DFT results

Task: estimate the PBEsol result for Co3NiCu2 (space group P-6m2).
Answer: conventional cell volume (Z = 1) 63.98 Å³

Task: estimate the PBEsol result for demicheleite-(Br) (BiSBr).
Answer: unit cell volume (12 atoms) 322.1 Å³ and volume per atom 26.84 Å³

Task: estimate the r2SCAN result for TiTa6W5 (space group Immm).
Answer: unit cell volume 405.3 Å³, number of formula units Z 2 and volume per atom 16.89 Å³

Task: estimate the SCAN+rVV10 result for Ta2AlC MAX phase (space group P6_3/mmc).
Answer: volume of the unit cell 112.2 Å³ and number of atoms in the cell 8

Task: estimate the PBEsol result for Ta3CN (space group R3m).
Answer: unit cell volume (hexagonal axes) 184.9 Å³, number of atoms in the cell 15 and volume per atom 12.33 Å³

Task: estimate the MS2 result for rock-salt CrN (space group Fm-3m) (remark: not the ground state; doubtful).
Answer: volume of the conventional unit cell 72.82 Å³ and number of formula units Z 4

Task: estimate the r2SCAN result for LiFe3N (space group P4/mmm).
Answer: unit cell volume 56.20 Å³, number of atoms in the cell 5 and volume per atom 11.24 Å³

Q: What does PBEsol give for CaSn (space group Cmcm)?
A: The unit cell volume is 235.0 Å³ and the number of formula units Z is 4.